{"compound": "P2O3", "space_group": "R3m", "method": "HSE06+D3", "unit cell volume (hexagonal axes, 15 atoms) [Å³]": 257.2}
{"compound": "As₂CaNi₂", "space_group": "P4/nmm", "method": "DFT (PBEsol)", "volume of the unit cell [Å³]": 159.2, "number of formula units Z": 2}
{"compound": "CaGe2S3", "space_group": "P-3m1", "method": "DFT (PBEsol)", "volume of the unit cell (6 atoms) [Å³]": 122.6, "volume per atom [Å³]": 20.43}
{"compound": "MnRh4AuGa2", "space_group": "P4/mmm", "method": "r2SCAN meta-GGA", "unit cell volume [Å³]": 114.0, "number of formula units Z": 1, "volume per atom [Å³]": 14.25}
{"compound": "InLi₂Sb", "space_group": "P4/mmm", "method": "SCAN", "remark": "doubtful: the k-mesh, or the interpolation on it, may be too coarse", "conventional cell volume [Å³]": 79.47, "number of formula units Z": 1}
{"compound": "KLaGeS4", "space_group": "P21", "method": "r2SCAN meta-GGA", "conventional cell volume (Z = 2) [Å³]": 378.8}
{"compound": "BiLi₂Rb₄Sb", "space_group": "Amm2", "method": "HSE06 hybrid DFT", "unit-cell volume [Å³]": 650.0, "number of formula units Z": 2, "volume per atom [Å³]": 40.62}
{"compound": "PtTe", "space_group": "P42/m", "method": "r²SCAN+rVV10", "cell volume (16 atoms) [Å³]": 380.6}
{"compound": "BiLi₂NbO₆", "space_group": "R3", "method": "MACE-MPA-0 (machine-learned potential)", "unit-cell volume (hexagonal axes, 30 atoms) [Å³]": 373.3, "volume per atom [Å³]": 12.44}
{"compound": "Cl₁₃Cs₃SiSn₃", "space_group": "R3", "method": "HSEsol", "conventional cell volume (hexagonal axes, Z = 3) [Å³]": 2284}
{"compound": "In₂Pd₃", "space_group": "Pnma", "method": "r2SCAN meta-GGA", "cell volume [Å³]": 364.4, "number of atoms in the cell": 20}
{"compound": "La₆MoO₁₂", "space_group": "R-3", "method": "PET-OMat-S (machine-learned potential)", "conventional cell volume (hexagonal axes) [Å³]": 922.2, "number of formula units Z": 3}
{"compound": "AsPtSr", "space_group": "P2₁3", "method": "r²SCAN+rVV10", "cell volume V [Å³]": 282.8, "number of formula units Z": 4}
{"compound": "NaCl-type cadmium monosulfide", "method": "BLYP", "cell volume [Å³]": 176.7, "number of formula units Z": 4}
{"compound": "carbon dioxide", "space_group": "C2/c", "method": "DFT (PBE)", "unit-cell volume (Z = 8) [Å³]": 190.7}
{"compound": "Ca₂CuF₈", "space_group": "C2/m", "method": "SevenNet-l3i5 (machine-learned potential)", "unit cell volume [Å³]": 298.8, "number of formula units Z": 2}